Simulation summary

| Compound | Symmetry | System | Functional | Remark | Result |
|---|---|---|---|---|---|
| MgSnP₂ | #122 | - | r2SCAN meta-GGA | - | Pugh ratio (K/G) 2.13; longitudinal sound velocity 5.48 km/s; sound velocity v_T (shear mode) 2.94 km/s; Debye velocity 3.29 km/s; θ_D 334 K; κ_min 0.74 W/m-K |
| W₄Mo₂C₃ (010) | #8 | 13.5 Å slab | DFT (PBEsol) | - | electronic density of states near the Fermi level (within about 0.2 eV) 0.684 states/eV per atom |
| film of YGa₂(0001) on AlN(0001)A, coincidence cell 3 | - | - | r2SCAN+rVV10 | this method failed a lab check: work of separation | work of separation W_sep 3.11 J/m² |
| CaCd3O4 | Cmmm | - | HSE06 hybrid DFT | - | calculated bandgap 1.6 eV |
| CoO(SO4) | C2/c | - | r2SCAN+U | - | Co-site V_zz 9.41 ×10²¹ V/m²; EFG asymmetry parameter η at the Co site 0.25; magnitude of the Co quadrupole coupling constant 95.6 MHz; max. NQR freq. (Co) 20.4 MHz; S-site V_zz 2.45 ×10²¹ V/m²; EFG asymmetry parameter η at the S site 0.69 |
| Y₄GeBiSe₂ | #74 | -3% (001) biaxial strain | r2SCAN meta-GGA | - | maximum first-shell bond length around yttrium 3.148 Å; strain perpendicular to the (001) plane 1.055 % |
| CeGeO4 | I41/amd | - | HSE06 hybrid DFT | - | frequency of the highest optical mode at Γ calculated with the HSE06 hybrid functional, neglecting LO–TO splitting 847 cm^-1; Raman scattering efficiency of the strongest peak above 50 cm⁻¹ (HSE06) 422.7 10⁻⁹ per cm and steradian; total Raman dS/dΩ (HSE06, non-LO modes with ω > 50 cm⁻¹) 1261.4 10⁻⁹ per cm and steradian; area of the dominant Raman line normalised to that of the whole spectrum, from the HSE06 hybrid functional 34 %; dominant Raman peak frequency from the HSE06 hybrid functional 773 cm^-1 |
| Pt₂S₂SeTe | #156 | substitutional chlorine on the tellurium site (Cl_Te) (site 2 of 2), substitution level 1/6 | rVV10 | - | substitution energy -0.3 eV |
| KLiSnCl₆ | #163 | - | r2SCAN+rVV10 | - | E above hull 29 meV/atom; atomisation energy per atom 3.24 eV atom⁻¹; mass density 2.57 g cm⁻³; DFT+SOC formation energy -1.691 eV atom⁻¹ |
| rhombohedral LaAlO₃ | #167 | lanthanum-site vacancy neighboring substitutional hafnium on the aluminum site (V_La–Hf_Al) | r2SCAN meta-GGA | - | complex binding energy (> 0 is attractive) for Hf_Al¹⁺ + V_La³⁻ ⇌ (Hf_Al–V_La)²⁻ 0.78 eV |
| Y2CoPdC | P4/mmm | +1% biaxial strain in the (001) plane | HSE06 hybrid DFT | - | electronic density of states near the Fermi level (within about 0.2 eV) 0.332 states/eV per atom |
| Ga₂AlSb₃ (116) | #119 | - | r2SCAN meta-GGA | - | E_surf 0.6 J/m² |
| LaAg5Ga2 | Immm | - | r2SCAN meta-GGA | - | reflectivity for light of wavelength 450 nm 56 %; reflectivity for light of wavelength 550 nm 65 %; reflectivity for light of wavelength 633 nm 71 %; reflectivity for light of wavelength 650 nm 72 % |
| CaGeF | #166 | - | r2SCAN meta-GGA | - | effective mass of electrons in the (001) plane 0.22 m₀; effective electron mass in the c direction 2.9 m₀ |
| ferroelectric NaNO₂ | - | - | r2SCAN meta-GGA | - | electron band mass 3.20 m₀ |
| BaMgPdGa₂ | #44 | - | r2SCAN meta-GGA | - | ratio of absorption cross-section to particle volume for a small sphere suspended in water at wavelengths of 400 to 700 nm 21 μm²/μm³; ratio of absorption cross-section to particle volume for a small sphere suspended in water at wavelengths of 700 to 1350 nm 5.0 μm²/μm³ |
| IrRhZnGa | F-43m | +3% biaxial strain in the (110) plane | MACE-MPA-0 (machine-learned potential) | - | V/N 14 Å³ per atom |
| Nb₂Pd₉Ga | #123 | - | r2SCAN meta-GGA | - | color coordinate L* 84; CIE a* -1; CIELAB b* 2; C* 3 |
| SrAl₃ | #194 | - | r2SCAN meta-GGA | - | mean Bader basin volume V_Bader of Sr 19.5 Å³; mean Bader basin volume V_Bader of Al 22.8 Å³ |
| K3RbAg2Sb2 | Pm | - | r2SCAN+D4 | - | direction-averaged optical dielectric constant 6.368; n_avg (long-wavelength limit, mean over directions) 2.523 |
| Tl3AsSe3 | R3m | - | r2SCAN+rVV10 and r2SCAN | signs depend on the cell's orientation | e15 0.25 C/m2; e22 -0.07 C/m2; e31 0.05 C/m2; e33 0.82 C/m2 |
| C₁₄H₁₁NO₃S | #2 | - | r2SCAN+rVV10 shifted to the HSE06 gap | - | refractive index in the long-wavelength limit 1.83; electronic contribution to the dielectric constant 3.33; refractive index at 589 nm 1.89; optical anisotropy Δn in the long-wavelength limit 0.252; birefringence Δn at 589 nm 0.291; Abbe number 18 |
| FeWO₄Cl | #129 | - | r2SCAN+U+rVV10 | - | electron band mass 9.60 m₀ |
| Ta₂ZrVN₄ | #99 | - | DFT (PBEsol) | not the ground state; doubtful | minimum optical phonon frequency ω_min at the Γ point (imaginary modes negative) 54.10 cm^-1 |